| Compound | Space group | System | Functional | Result |
|---|---|---|---|---|
| Rh<sub>3</sub>As<sub>2</sub> | P-3m1, #164 | - | rMS-RPBEl | ΔH<sub>f</sub> -0.35 eV/atom |
| LaMn2Al10 | Cmcm | - | r²SCAN | PDOS(E<sub>F</sub>) of lanthanum 5d orbitals per eV per atom of La 0.47; PDOS(E<sub>F</sub>) of lanthanum 4f orbitals per eV per atom of La 0.11; PDOS(E<sub>F</sub>) of manganese 3d orbitals per eV per atom of Mn 0.83; PDOS(E<sub>F</sub>) of aluminum 3p orbitals per eV per atom of Al 0.18 |
| NiInTaSe<sub>3</sub> | P2<sub>1</sub>/m, #11 | - | r²SCAN | ΔH<sub>f</sub> -0.64 eV/atom |
| KHgScCl6 | P-31c | - | r²SCAN+SOC | magnitude of the valence-band spin splitting 0.00 meV; linear-in-k valence-band spin-splitting parameter 0.00 eV Å; spin splitting of the conduction band 0.00 meV; spin-splitting coefficient α for conduction electrons 0.00 eV Å |
| La<sub>6</sub>WO<sub>12</sub> | R-3, #148 | - | GW (G0W0@r²SCAN) | calculated E<sub>g</sub>^dir 5.06 eV; Z(VBM) 0.76; QP renormalization factor Z<sub>CBM</sub> 0.78; calculated E<sub>g</sub> (with SOC) 4.95 eV; calculated smallest direct gap including spin–orbit coupling (SOC) 4.95 eV |
| KTiTe<sub>2</sub> | R-3m, #166 | double counting: fixed, bands: pbesol, kelvin: 600 | PBEsol+DMFT at 600 K with a fixed double counting | magnetic-ion contribution to the states at the poorer edge of the DMFT gap (0 if there is no gap or a wide band sets it) 0.00 % |
| Rb<sub>3</sub>Ru<sub>2</sub>Cl<sub>9</sub> | P6<sub>3</sub>/mmc, #194 | - | r²SCAN+rVV10 | one-dimensional rms displacement of Rb atoms at 298 K 0.159 Å; one-dimensional rms displacement of Ru atoms at 298 K 0.110 Å; one-dimensional rms displacement of Cl atoms at 298 K 0.142 Å |
| BaGa | I4/mmm, #139 | - | r²SCAN | atomic volume 32.1 A^3/atom |